Computed values

r2SCAN predicts that ScAgGa (P63/mmc) has a Sc 3d orbital occupancy per atom of 1.8, a Sc 3d-band center vs. E_F (occupied states) of -1.90 eV, an Ag 4d orbital occupancy per atom of 9.7, an Ag 4d-band center vs. E_F (occupied states) of -5.53 eV, a Ga 4s orbital occupancy per atom of 1.3 and a Ga 4s-band center vs. E_F (occupied states) of -6.71 eV.